First-principles data

crystal, space group, method, remark, result
MgTiF6, R-3, DFT-HSE06, -, "cell volume V (hexagonal axes, 24 atoms) 341.6 Å³"
ordered Zn0.75Cd0.25S, No. 186, r2SCAN+D3(BJ)-ATM, -, volume of the unit cell 331.1 Å³; number of atoms in the cell 16
KPuCl6, No. 12, r2SCAN+rVV10, -, volume of the conventional unit cell (Z = 2) 468.0 Å³
ordered Na0.5Li0.5ScF4, No. 10, SevenNet-0 (machine-learned potential), -, unit cell volume 145.9 Å³; number of atoms in the cell 12; volume per atom 12.16 Å³
iridium diselenide, No. 205, DFT-r2SCAN, -, cell volume V (12 atoms) 221.8 Å³
WSi, No. 187, DFT (LDA), -, unit cell volume 28.75 Å³; number of atoms in the cell 2; volume per atom 14.38 Å³
rhodium, No. 194, DFT-r2SCAN, -, volume of the unit cell 82.38 Å³; number of atoms in the cell 6; volume per atom 13.73 Å³
Li2BeSn, F-43m, MACE-MPA-0 (machine-learned potential), -, conventional cell volume 233.2 Å³; number of formula units Z 4
Ca4BiI5, No. 12, r2SCAN+rVV10, -, volume of the conventional unit cell (20 atoms) 766.8 Å³; volume per atom 38.34 Å³
Hf3Tl2C2, No. 166, DFT-r2SCAN, -, "unit cell volume (hexagonal axes, 21 atoms) 369.6 Å³; volume per atom 17.60 Å³"
Zr3As4, No. 220, DFT (LDA), -, cell volume (Z = 4) 518.0 Å³
WAl5, No. 182, DFT-r2SCAN, -, unit cell volume 181.3 Å³; number of atoms in the cell 12
Sc4Mo2AsTe, Cmmm, DFT-PBEsol, -, unit cell volume 323.6 Å³; number of atoms in the cell 16
zinc-blende GaP, F-43m, DFT-PBE, -, cell volume V (Z = 4) 166.9 Å³
Rb2Te5, No. 12, HSEsol, -, unit-cell volume (14 atoms) 535.6 Å³; volume per atom 38.26 Å³
trigonal selenium, No. 152, SevenNet-l3i5+D3(BJ) (machine-learned potential), doubtful: it relaxed to a cell whose proportions differ from the given one's by over 8%, conventional cell volume (3 atoms) 75.98 Å³
Ca2HfO4, No. 138, DFT-r2SCAN, -, cell volume (Z = 4) 389.2 Å³; volume per atom 13.90 Å³
Pb2HfZrO6, No. 107, DFT-r2SCAN, -, cell volume 287.7 Å³; number of formula units Z 2; volume per atom 14.39 Å³
CaPd4Ga2Al, No. 166, DFT-r2SCAN, -, unit cell volume (hexagonal axes) 405.8 Å³; number of formula units Z 3; volume per atom 16.91 Å³
K2Na2H4Se3S, No. 8, PET-OMat-S+D3(BJ) (machine-learned potential), -, unit cell volume (24 atoms) 513.3 Å³
Sc2ZrCu2Si3, No. 63, DFT-PBE, -, volume of the unit cell (Z = 4) 527.4 Å³
Ti2SnN, No. 194, DFT-r2SCAN, -, unit-cell volume (8 atoms) 116.0 Å³
Hf2Ir2Co2ZnIn, No. 115, TPSS, -, volume of the conventional unit cell (8 atoms) 122.5 Å³
tetragonal bismuth oxybromide, -, vdW-DF2, -, unit-cell volume 142.7 Å³; number of atoms in the cell 6